First-principles data

We ran HISS on a substitutional Mo impurity at the Zn site in wurtzite ZnS (P6_3mc, hexagonal) (1 of 18 replaced) (remark: doubtful) and found that its theoretical widest band gap in the vicinity of the Fermi level is 2.159 eV. Experiment gives undoped ZnS (2H, P63mc) a band gap of 3.91 eV (2 K, gap at Gamma).

When ZrTiVN3 (P-3m1, trigonal) (ordered P-3m1 structure with 33% unlike-atom pairs) is calculated with rSCAN (remark: doubtful: it includes the strain energy of another functional's geometry), the ΔE_f is -1.7 eV atom⁻¹.

When HfAuSn (F-43m, cubic) is calculated with GGA-PBEsol, the average DOS within approximately ±0.2 eV of the Fermi level is 0.690 states/eV per atom, the average band velocity magnitude at E_F is 4.435 10⁵ m/s, the VRH shear modulus G is 23.71 GPa, the Hill-averaged Young's modulus is 66.76 GPa, the elastic modulus C11 is 146.0 GPa and the elastic modulus C12 is 107.7 GPa.

We ran r2SCAN+rVV10 on the (111) surface of Ag2CdSnTe2Se2 (Fmm2) (ending in half a plane of Cd over Se and, on the other side, ending in half a plane of Cd over Te) and found that its mean surface energy γ is 0.44 J m-2 and its mean tensile surface stress averaged over in-plane directions is -0.1 N/m.

When LaIr2Ge2 (P4/nmm, tetragonal) is calculated with r²SCAN, the elastic tensor component C11 is 229 GPa, the elastic tensor component C12 is 130 GPa, the elastic tensor component C13 is 124 GPa, the elastic tensor component C33 is 245 GPa, the elastic tensor component C44 is 67.5 GPa and the elastic tensor component C66 is 46.4 GPa.

We ran r2SCAN+rVV10 on La4As2SeS (Imma) and found that its plasma frequency is 3.93 eV, its √⟨v_F²⟩ is 6.71 ×10⁵ m/s, its ρ_0λ product is 22.2 ×10⁻¹⁶ Ω m², its minimum plasma frequency is 3.83 eV, its largest principal value of ω_p is 4.02 eV and its resistivity–mean free path product along the best axis is 21.5 ×10⁻¹⁶ Ω m².

When SrV2TeO8 (C2/m, monoclinic) is calculated with r²SCAN, the bulk modulus is 51 GPa.

When FrNaCdS2 (I-4m2, tetragonal) is calculated with r2SCAN+rVV10, the V_zz(Fr) is 2.07 ×10²¹ V/m², the francium electric field gradient (EFG) asymmetry parameter is 0.00, the V_zz(Na) is 0.127 ×10²¹ V/m², the sodium electric field gradient (EFG) asymmetry parameter is 0.00, the size of the Na NMR quadrupolar coupling C_Q is 0.320 MHz and the highest Na NQR frequency is 0.160 MHz.